Reported measurements

Task: give the experimental result for Sm (α, R-3m, hexagonal axes, 9 atoms per cell).
Answer: cell volume 297.9 Å³